Simulation summary

When Fe3AuAl4 (P4/mmm) is calculated with r²SCAN, the unscreened Drude plasma energy is 3.76 eV, the unscreened plasma energy (minimum over polarisation directions) is 3.09 eV, the energy of the lowest plasmon mode is 18.54 eV, the solar absorptance at zero transmittance is 48 %, the visible light transmission (VLT) through a 10 nm film is 28 % and the hyperbolic spectral bandwidth Δ(ħω) is 0.00 eV. We ran r²SCAN on ZnMoZrHf (P4mm) and found that its unscreened Drude plasma energy is 4.77 eV, its unscreened plasma energy (minimum over polarisation directions) is 4.05 eV, its energy of the lowest plasmon mode is 17.67 eV, its solar absorptance at zero transmittance is 44 %, its visible light transmission (VLT) through a 10 nm film is 26 % and its hyperbolic spectral bandwidth Δ(ħω) is 0.00 eV. When YbCsSe2 (P63/mmc) is calculated with r2SCAN+rVV10, the unscreened Drude plasma energy is 1.16 eV, the energy of the lowest plasmon mode is 13.62 eV, the solar absorptance at zero transmittance is 83 %, the visible light transmission (VLT) through a 10 nm film is 92 % and the average interband ε₂ between 800 and 2500 nm is 2.8. We ran r²SCAN on MoTiP (P-62m) and found that its unscreened Drude plasma energy is 2.54 eV, its unscreened plasma energy (minimum over polarisation directions) is 2.12 eV, its energy of the lowest plasmon mode is 22.04 eV, its solar absorptance at zero transmittance is 44 %, its visible light transmission (VLT) through a 10 nm film is 13 % and its hyperbolic spectral bandwidth Δ(ħω) is 0.00 eV. When Sn3Pt4Sr2Ge (P-4m2) is calculated with r²SCAN, the unscreened Drude plasma energy is 4.68 eV, the unscreened plasma energy (minimum over polarisation directions) is 2.58 eV, the energy of the lowest plasmon mode is 12.19 eV, the plasmonic figure of merit −ε′/ε″ at 633 nm is 0.81, the solar absorptance at zero transmittance is 34 % and the visible light transmission (VLT) through a 10 nm film is 39 %. We ran r2SCAN+rVV10 on Bi2SnIn (P4/mmm) and found that its unscreened Drude plasma energy is 8.58 eV, its energy of the lowest plasmon mode is 13.51 eV, its plasmonic figure of merit −ε′/ε″ at 633 nm is 1.1, its solar absorptance at zero transmittance is 17 %, its visible light transmission (VLT) through a 10 nm film is 12 % and its hyperbolic spectral bandwidth Δ(ħω) is 0.00 eV. We ran r2SCAN+rVV10 on LaTh4Se5 (C2/m) and found that its unscreened Drude plasma energy is 4.93 eV, its unscreened plasma energy (minimum over polarisation directions) is 4.84 eV, its energy of the lowest plasmon mode is 2.62 eV, its energy width of the transparent range above the plasmon is 0.00 eV, its plasmonic figure of merit −ε′/ε″ at 633 nm is 1.7 and its solar absorptance at zero transmittance is 33 %. We ran r²SCAN on Ga8La3 (Immm) and found that its unscreened Drude plasma energy is 2.91 eV, its unscreened plasma energy (minimum over polarisation directions) is 2.51 eV, its energy of the lowest plasmon mode is 13.33 eV, its solar absorptance at zero transmittance is 42 %, its visible light transmission (VLT) through a 10 nm film is 19 % and its hyperbolic spectral bandwidth Δ(ħω) is 0.00 eV.